At the HSE06 level, tetragonal DyPt3B (space group No. 99) shows an a-axis Seebeck coefficient α$_{a}$ (undoped, T = 300 K) of 4 uV/K, an a-axis Seebeck coefficient α$_{a}$ (undoped, T = 600 K) of 6 uV/K, an a-axis Seebeck coefficient α$_{a}$ (undoped, T = 900 K) of 8 uV/K, an undoped thermopower at 300 K with ∇T along c of -1 uV/K, an undoped thermopower at 600 K with ∇T along c of -3 uV/K and an undoped thermopower at 900 K with ∇T along c of -5 uV/K.
According to HSE06, NdRuAsO (space group P4/nmm) has a Seebeck coefficient α at 300 K without doping of 1 uV/K, a Seebeck coefficient α at 600 K without doping of 2 uV/K and a Seebeck coefficient α at 900 K without doping of 5 uV/K.
At the r2SCAN + SOC level, Ag$_{2}$SiTe$_{3}$ (space group Cc) (remark: The undoped crystal's own electrons and holes change the coefficient by 10 μV/K or more up to 10¹⁸ per cm³ at 600 K and up to 10¹⁹ at 900 K, and the second set's often at heavier doping and lower temperature too. Those values hang on the gap, and on giving electrons and holes the same relaxation time. r2SCAN usually makes a gap too narrow. HSE06 gives these bands a gap of 0.94 eV) shows an intrinsic S at T = 300 K along the principal axis with the smallest σ of -771 uV/K, an intrinsic S at T = 600 K along the principal axis with the smallest σ of -282 uV/K and an intrinsic S at T = 900 K along the principal axis with the smallest σ of -115 uV/K.
According to r2SCAN + SOC, ordered W$_{0.875}$Mo$_{0.125}$Se$_{2}$ (space group P$\bar{6}$m2) (remark: The undoped crystal's own electrons and holes change the coefficient by 10 μV/K or more up to 10¹⁸ per cm³ at 900 K, and the second set's often at heavier doping and lower temperature too. Those values hang on the gap, and on giving electrons and holes the same relaxation time. r2SCAN usually makes a gap too narrow. HSE06 gives these bands a gap of 1.40 eV) has an undoped thermopower at 600 K with ∇T along c of -332 uV/K and an undoped thermopower at 900 K with ∇T along c of -228 uV/K.
According to HSE06 + SOC, MgHgTe2 (space group I-42d) has an a-axis Seebeck coefficient α$_{a}$ (undoped, T = 900 K) of -487 uV/K and an undoped thermopower at 900 K with ∇T along c of -457 uV/K.
At the r2SCAN + SOC level, ZrTi2Ni4Sb4 (space group I-42m) (remark: The undoped crystal's own electrons and holes change the coefficient by 10 μV/K or more up to 10¹⁸ per cm³ at 600 K and up to 10¹⁹ at 900 K, and the second set's often at heavier doping and lower temperature too. Those values, of which some even have their sign reversed, hang on the gap, and on giving electrons and holes the same relaxation time. HSE06 gives these bands a gap of 0.92 eV) shows an a-axis Seebeck coefficient α$_{a}$ (undoped, T = 600 K) of 99 uV/K, an a-axis Seebeck coefficient α$_{a}$ (undoped, T = 900 K) of -38 uV/K, an undoped thermopower at 600 K with ∇T along c of -362 uV/K and an undoped thermopower at 900 K with ∇T along c of -273 uV/K.
At the r2SCAN + SOC level, rock-salt tin monosulfide (remark: The undoped crystal's own electrons and holes change the coefficient by 10 μV/K or more up to 10¹⁹ per cm³ at 300 K, up to 10²⁰ at 600 K and up to 10²⁰ at 900 K, and the second set's often at heavier doping and lower temperature too. Those values, of which some even have their sign reversed, hang on the gap, and on giving electrons and holes the same relaxation time. r2SCAN usually makes a gap too narrow. HSE06 gives these bands a gap of 0.15 eV) shows a Seebeck coefficient α at 300 K without doping of -51 uV/K, a Seebeck coefficient α at 600 K without doping of -32 uV/K and a Seebeck coefficient α at 900 K without doping of -18 uV/K.
According to HSE06 + SOC, Zr$_{3}$Ni$_{4}$Ge$_{4}$ (space group Immm) has a Seebeck coefficient α at 300 K without doping of 10 uV/K, a Seebeck coefficient α at 600 K without doping of 19 uV/K and a Seebeck coefficient α at 900 K without doping of 20 uV/K.
At the r2SCAN + SOC level, Ca$_{3}$GaAs$_{3}$ (space group Pnma) (remark: The undoped crystal's own electrons and holes change the coefficient by 10 μV/K or more up to 10¹⁹ per cm³ at 900 K, and the second set's often at heavier doping and lower temperature too. Those values hang on the gap, and on giving electrons and holes the same relaxation time. r2SCAN usually makes a gap too narrow. HSE06 gives these bands a gap of 0.95 eV) shows a Seebeck coefficient α at 600 K without doping of -230 uV/K and a Seebeck coefficient α at 900 K without doping of -219 uV/K.
According to HSE06 + SOC, BaAgSb (space group P6$_{3}$/mmc) has an a-axis Seebeck coefficient α$_{a}$ (undoped, T = 300 K) of 215 uV/K, an a-axis Seebeck coefficient α$_{a}$ (undoped, T = 600 K) of 82 uV/K, an a-axis Seebeck coefficient α$_{a}$ (undoped, T = 900 K) of 52 uV/K, an undoped thermopower at 300 K with ∇T along c of 103 uV/K, an undoped thermopower at 600 K with ∇T along c of 62 uV/K and an undoped thermopower at 900 K with ∇T along c of 76 uV/K.
At the r2SCAN + SOC level, Ru2VGa (space group Fm-3m) (remark: The undoped crystal's own electrons and holes change the coefficient by 10 μV/K or more up to 10²¹ per cm³ at 300 K, up to 10²¹ at 600 K and up to 10²¹ at 900 K, and the second set's often at heavier doping and lower temperature too. Those values hang on the overlap, and on giving electrons and holes the same relaxation time. HSE06 gives these bands no gap) shows a Seebeck coefficient α at 300 K without doping of 1 uV/K, a Seebeck coefficient α at 600 K without doping of 2 uV/K and a Seebeck coefficient α at 900 K without doping of 5 uV/K.
At the r2SCAN + SOC level, NbCoSi (space group Pnma) (remark: The undoped crystal's own electrons and holes change the coefficient by 10 μV/K or more up to 10²¹ per cm³ at 300 K, up to 10²¹ at 600 K and up to 10²¹ at 900 K, and the second set's often at heavier doping and lower temperature too. Those values, of which some even have their sign reversed, hang on the overlap, and on giving electrons and holes the same relaxation time) shows an undoped thermopower at 300 K with ∇T along c of 10 uV/K, an undoped thermopower at 600 K with ∇T along c of 5 uV/K and an undoped thermopower at 900 K with ∇T along c of 3 uV/K.
According to HSE06 + SOC, Cu$_{3}$TaTe$_{2}$Se$_{2}$ (space group Cmm2) has a Seebeck coefficient α at 900 K without doping of 406 uV/K.
According to r2SCAN + SOC, GaAl$_{2}$As$_{3}$ (space group Cc) has a Seebeck coefficient α at 900 K without doping of -204 uV/K.
According to r2SCAN + SOC, GeSi2As3 (space group C2/m) (remark: The undoped crystal's own electrons and holes change the coefficient by 10 μV/K or more up to 10¹⁸ per cm³ at 900 K, and the second set's often at heavier doping and lower temperature too. Those values hang on the gap, and on giving electrons and holes the same relaxation time. r2SCAN usually makes a gap too narrow. HSE06 gives these bands a gap of 1.24 eV) has a Seebeck coefficient α at 600 K without doping of -145 uV/K and a Seebeck coefficient α at 900 K without doping of -101 uV/K.
At the r2SCAN + SOC level, AlGeS (space group R-3m) (remark: The undoped crystal's own electrons and holes change the coefficient by 10 μV/K or more up to 10¹⁸ per cm³ at 600 K and up to 10¹⁹ at 900 K, and the second set's often at heavier doping and lower temperature too. Those values hang on the gap, and on giving electrons and holes the same relaxation time. r2SCAN usually makes a gap too narrow. HSE06 gives these bands a gap of 0.78 eV) shows an a-axis Seebeck coefficient α$_{a}$ (undoped, T = 300 K) of 375 uV/K, an a-axis Seebeck coefficient α$_{a}$ (undoped, T = 600 K) of 128 uV/K, an a-axis Seebeck coefficient α$_{a}$ (undoped, T = 900 K) of 62 uV/K, an undoped thermopower at 300 K with ∇T along c of -1114 uV/K, an undoped thermopower at 600 K with ∇T along c of -681 uV/K and an undoped thermopower at 900 K with ∇T along c of -533 uV/K.
According to HSE06 + SOC, SrCa$_{8}$Sb$_{6}$ (space group R$\bar{3}$) has a Seebeck coefficient α at 900 K without doping of 122 uV/K.
According to HSE06 + SOC, CaSc$_{2}$Se$_{4}$ (space group P2/m) has an undoped thermopower at 900 K with ∇T along the direction of best electrical conduction of -245 uV/K, a Seebeck coefficient α without doping (second most conductive axis, T = 900 K) of 30 uV/K and an intrinsic S at T = 900 K along the principal axis with the smallest σ of -124 uV/K.
According to HSE06 + SOC, BaAg$_{2}$SiSe$_{2}$S$_{2}$ (space group C2) has a Seebeck coefficient α at 900 K without doping of -200 uV/K.
At the HSE06 + SOC level, Sn2P2Se6 (space group P21/c) shows a Seebeck coefficient α at 900 K without doping of -480 uV/K.
According to r2SCAN + SOC, PtSe2 (space group R-3m) (remark: The undoped crystal's own electrons and holes change the coefficient by 10 μV/K or more up to 10¹⁹ per cm³ at 600 K and up to 10²⁰ at 900 K, and the second set's often at heavier doping and lower temperature too. Those values, of which some even have their sign reversed, hang on the gap, and on giving electrons and holes the same relaxation time. r2SCAN usually makes a gap too narrow. HSE06 gives these bands a gap of 0.76 eV) has an a-axis Seebeck coefficient α$_{a}$ (undoped, T = 300 K) of -564 uV/K, an a-axis Seebeck coefficient α$_{a}$ (undoped, T = 600 K) of -290 uV/K, an a-axis Seebeck coefficient α$_{a}$ (undoped, T = 900 K) of -204 uV/K, an undoped thermopower at 600 K with ∇T along c of -159 uV/K and an undoped thermopower at 900 K with ∇T along c of -166 uV/K.
At the HSE06 + SOC level, InGeTe$_{3}$ (space group P$\bar{3}$1m) shows a Seebeck coefficient α at 600 K without doping of 17 uV/K and a Seebeck coefficient α at 900 K without doping of -96 uV/K.
At the r2SCAN + SOC level, BiInTe3 (space group P21/m) (remark: The undoped crystal's own electrons and holes change the coefficient by 10 μV/K or more up to 10¹⁹ per cm³ at 300 K, up to 10²⁰ at 600 K and up to 10²⁰ at 900 K, and the second set's often at heavier doping and lower temperature too. Those values, of which some even have their sign reversed, hang on the gap, and on giving electrons and holes the same relaxation time. r2SCAN usually makes a gap too narrow. HSE06 gives these bands a gap of 0.24 eV) shows a Seebeck coefficient α at 300 K without doping of -94 uV/K, a Seebeck coefficient α at 600 K without doping of -71 uV/K and a Seebeck coefficient α at 900 K without doping of -53 uV/K.
At the HSE06 + SOC level, PtSnSe$_{4}$ (space group P2/m) shows an undoped thermopower at 600 K with ∇T along the direction of best electrical conduction of 250 uV/K, an undoped thermopower at 900 K with ∇T along the direction of best electrical conduction of 148 uV/K, a Seebeck coefficient α without doping (second most conductive axis, T = 600 K) of -276 uV/K, a Seebeck coefficient α without doping (second most conductive axis, T = 900 K) of -263 uV/K, an intrinsic S at T = 600 K along the principal axis with the smallest σ of -13 uV/K and an intrinsic S at T = 900 K along the principal axis with the smallest σ of 41 uV/K.
At the r2SCAN + SOC level, HgCd$_{2}$O$_{3}$ (space group Imm2) (remark: The undoped crystal's own electrons and holes change the coefficient by 10 μV/K or more up to 10²⁰ per cm³ at 300 K, up to 10²⁰ at 600 K and up to 10²¹ at 900 K, and the second set's often at heavier doping and lower temperature too. Those values, of which some even have their sign reversed, hang on the gap, and on giving electrons and holes the same relaxation time. r2SCAN usually makes a gap too narrow. HSE06 gives these bands a gap of 0.29 eV) shows an undoped thermopower at 300 K with ∇T along c of -88 uV/K, an undoped thermopower at 600 K with ∇T along c of -64 uV/K and an undoped thermopower at 900 K with ∇T along c of -55 uV/K.
At the r2SCAN + SOC level, HgCd$_{2}$S$_{3}$ (space group Cc) (remark: The undoped crystal's own electrons and holes change the coefficient by 10 μV/K or more up to 10¹⁸ per cm³ at 900 K, and the second set's often at heavier doping and lower temperature too. Those values hang on the gap, and on giving electrons and holes the same relaxation time. r2SCAN usually makes a gap too narrow. HSE06 gives these bands a gap of 1.51 eV) shows an undoped thermopower at 600 K with ∇T along the direction of best electrical conduction of -524 uV/K, an undoped thermopower at 900 K with ∇T along the direction of best electrical conduction of -332 uV/K, a Seebeck coefficient α without doping (second most conductive axis, T = 600 K) of -537 uV/K, a Seebeck coefficient α without doping (second most conductive axis, T = 900 K) of -336 uV/K, an intrinsic S at T = 600 K along the principal axis with the smallest σ of -541 uV/K and an intrinsic S at T = 900 K along the principal axis with the smallest σ of -342 uV/K.
At the r2SCAN + SOC level, Ba2AgSbO6 (space group I4/m) (remark: The undoped crystal's own electrons and holes change the coefficient by 10 μV/K or more up to 10¹⁸ per cm³ at 600 K and up to 10²⁰ at 900 K, and the second set's often at heavier doping and lower temperature too. Those values, of which some even have their sign reversed, hang on the gap, and on giving electrons and holes the same relaxation time. r2SCAN usually makes a gap too narrow. HSE06 gives these bands a gap of 1.86 eV) shows an a-axis Seebeck coefficient α$_{a}$ (undoped, T = 600 K) of -345 uV/K, an a-axis Seebeck coefficient α$_{a}$ (undoped, T = 900 K) of -284 uV/K, an undoped thermopower at 600 K with ∇T along c of 120 uV/K and an undoped thermopower at 900 K with ∇T along c of 129 uV/K.
According to r2SCAN + SOC, stannite-type CZTSe (remark: The undoped crystal's own electrons and holes change the coefficient by 10 μV/K or more up to 10¹⁹ per cm³ at 300 K, up to 10²⁰ at 600 K and up to 10²⁰ at 900 K, and the second set's often at heavier doping and lower temperature too. Those values, of which some even have their sign reversed, hang on the gap, and on giving electrons and holes the same relaxation time. r2SCAN usually makes a gap too narrow. HSE06 gives these bands a gap of 0.57 eV) has an a-axis Seebeck coefficient α$_{a}$ (undoped, T = 300 K) of -61 uV/K, an a-axis Seebeck coefficient α$_{a}$ (undoped, T = 600 K) of -72 uV/K, an a-axis Seebeck coefficient α$_{a}$ (undoped, T = 900 K) of -68 uV/K, an undoped thermopower at 300 K with ∇T along c of -69 uV/K, an undoped thermopower at 600 K with ∇T along c of -61 uV/K and an undoped thermopower at 900 K with ∇T along c of -32 uV/K.
At the HSE06 + SOC level, HgCd$_{2}$Se$_{2}$S (space group Cmc2$_{1}$) shows a Seebeck coefficient α at 600 K without doping of -755 uV/K and a Seebeck coefficient α at 900 K without doping of -498 uV/K.